Q: What does DFT (PBEsol) give for Hg<sub>2</sub>Cd<sub>2</sub>Se<sub>3</sub>Te (space group #6)?
A: The average of the 4 shortest interatomic distances from the Hg site is 2.690 Å.

Q: What does HSE06+D3 give for C<sub>16</sub>H<sub>28</sub>N<sub>2</sub>O<sub>2</sub>Hg (space group #5)?
A: The average of the 4 shortest interatomic distances from the Hg site is 2.257 Å.